| Compound | Space group | System | Functional | Remark | ΔE_sub [eV] |
|---|---|---|---|---|---|
| ScAlO3 perovskite | Pnma | Fe substituting for Al, 1 in 8 | r²SCAN+rVV10 | doubtful: it includes the strain energy of another functional's geometry | 4.76 |
| rhombohedral Ba₂BiTaO₆ | - | Re_Ta center, 1 out of 4 | MACE-MPA-0 (machine-learned potential) | - | 5.48 |
| Mg₃Y₃RhCuZn | P3, No. 143 | Zr_Y center, 1 out of 9 | MACE-MPA-0 (machine-learned potential) | - | 0.57 |
| chalcopyrite copper aluminum diselenide | - | As_Cu center, 1 out of 10 | PET-MAD-S 1.6 (machine-learned potential) | - | 2.70 |
| chalcopyrite silver gallium selenide | I-42d, No. 122 | Ru_Ga center, 1 out of 10 | vdW-DF2 | doubtful: it includes the strain energy of another functional's geometry | 2.37 |
| Hf₅Ir₃ | P6₃/mcm, No. 193 | Ti_Hf center (8-fold site), 1 out of 20 | DFT (PBEsol) | - | -0.25 |
| HfTaNb₂C₄ | R3m, No. 160 | P_C center (next to 3 Hf and 3 Nb), 1 out of 16 | HSE06 hybrid DFT | - | 1.25 |
| Pt7In | Fm-3m | Ge substituting for In, 1 in 4 | r2SCAN meta-GGA | - | 0.71 |
| Pd4GeSi3 | Pm | Sn substituting for Si (site 3 of 3), 1 in 12 | r²SCAN+rVV10 | - | 0.24 |
| B2 CoGa | - | Pd_Co center, 1 out of 16 | MS-PBEl | doubtful: it includes the strain energy of another functional's geometry | -0.68 |
| Ge₁₃SiC₂ | P1, No. 1 | Sb_Ge center (site 2 of 13), 1 out of 26 | DFT-LDA | doubtful: it includes the strain energy of another functional's geometry | 0.44 |
| L12 NbRu3 | Pm-3m | Ag substituting for Nb, 1 in 8 | SevenNet-0 (machine-learned potential) | - | 2.52 |